First-principles data

AgBiSn2Te4 (P2/m) | r2SCAN+rVV10 | L* (CIELAB colour): 83 | a* value: 4 | b* coordinate in CIELAB colour space: -3 | C*: 5
CaMgIn2 (Fm-3m), at 300 K | DFT (r2SCAN) | cubic anharmonic force as a percentage of the harmonic force at classical thermal displacements: 22 | % of heat-carrying phonon scattering from 4ph processes: 20 | coherence contribution to lattice thermal conductivity in percent: 8
MgSnSb2 (I-42d), temperature: 900, bands: hse06, carriers: electrons, doping: 19 | strained cells' stresses (r2SCAN) | longitudinal elastic constant supplied to AMSET: 65 GPa
CaP2 (P21/c) | HSE06 with spin–orbit coupling | Seebeck coefficient α (undoped, direction of maximum σ, T = 900 K): 126 uV/K | Seebeck coefficient α without doping (second most conductive axis, T = 900 K): 144 uV/K | thermoelectric power of the undoped crystal along its least conducting principal axis at 900 K: -378 uV/K
AuBiCa (F-43m) | r2SCAN+rVV10 | wavenumber shift per unit pressure of the highest-lying mode: 5.3 cm-1/GPa | γ_i of the highest-frequency mode: 1.79 | minimum mode Grüneisen parameter for frequencies at or above 50 cm-1: 1.79 | bulk modulus of elasticity: 61 GPa
Mo5Ta2Ti (I4/mmm), neutral Vac_Mo (next to 8 Mo), 32-atom cell, from the pure elements | r2SCAN+SOC (remark: doubtful: it includes the strain energy of another functional's geometry) | ΔE_f: 4.56 eV
Mn2O(PO4) (Pnma) | r2SCAN+U | avg. Bader charge (Mn): 1.73 e | avg. Bader charge (P): 3.89 e | avg. Bader charge (O): -1.47 e
Cu2ZnGeTe4 (I-4), electrons | r2SCAN with spin–orbit coupling (remark: The undoped crystal's own electrons and holes change the coefficient by 10 μV/K or more up to 10¹⁹ per cm³ at 300 K, up to 10²⁰ at 600 K and up to 10²⁰ at 900 K, and the second set's often at heavier doping and lower temperature too. Those values hang on the overlap, and on giving electrons and holes the same relaxation time. r2SCAN can close a real gap. HSE06 gives these bands a gap of 0.37 eV) | (S²σ/τ)_max at T = 900 K subject to abs(S) ≥ 100 μV/K: 20 ×10¹⁰ W/(m K² s)